Calculated properties

r²SCAN gives AgCuFr2SO3 [Cm, No. 8] a unit cell volume of 448.6 Å³, a number of atoms in the cell of 16 and a volume per atom of 28.04 Å³.

PET-OMat-S (machine-learned potential) predicts that Nb2LiNaO6 [R3, No. 146] has a unit cell volume (hexagonal axes) of 377.3 Å³ and a number of atoms in the cell of 30.

PET-OMat-S (machine-learned potential) predicts that Pt2NiCuAl2 [R3m] has a unit cell volume (hexagonal axes) of 296.7 Å³ and a number of atoms in the cell of 18.

rev-vdW-DF2 predicts that Pb6SiC3 [R3m, No. 160] has a unit cell volume (hexagonal axes, Z = 3) of 675.6 Å³ and a volume per atom of 22.52 Å³.

r²SCAN gives Ni4TeO8 [C2/m, No. 12] a unit cell volume (26 atoms) of 281.6 Å³.

revTPSS predicts that NiAs-type BiPt has a unit cell volume of 90.36 Å³, a number of formula units Z of 2 and a volume per atom of 22.59 Å³.

GGA-PBEsol predicts that Ca3LaSb3 [R3c] has a unit cell volume (hexagonal axes) of 1268 Å³, a number of formula units Z of 6 and a volume per atom of 30.18 Å³.

HSE gives antiperovskite Sr3GeO [Pnma, No. 62] a unit cell volume (Z = 4) of 516.8 Å³.

r²SCAN predicts that Sc2FeRh5B2 [P4/mbm] has a unit cell volume of 261.8 Å³ and a number of formula units Z of 2.

PW91 predicts that MgLi2 [Cmcm, No. 63] has a unit cell volume of 246.6 Å³ and a number of atoms in the cell of 12.

r²SCAN gives BiCd4O10B3 [Cm, No. 8] a unit cell volume of 439.9 Å³ and a number of atoms in the cell of 36.

SCAN+rVV10 predicts that Be2Ge2PAs3 [C2, No. 5] has a unit cell volume of 303.2 Å³ and a number of formula units Z of 2.